r2SCAN meta-GGA predicts that NdCo3Ga2 (P6/mmm) has a ρ_calc of 8.31 g/cm³.
r2SCAN meta-GGA predicts that amorphous Co45B28Fe22Ta5 (remark: a learned potential made the glass) has a volumetric mass density of 8.597 g/cm³, a mean number of nearest neighbours of 11.945, a mean bond distance of 2.404 Å and a ΔE_form of -0.045 eV/atom.